Calculated properties

r2SCAN+rVV10 run on Na8As2Te in Immm finished: ΔEf = -0.68 eV per atom
r²SCAN run on Nd3CuGeS7 in P63 finished: specific isochoric heat capacity cv at T = 298 K = 0.344 J/(g K)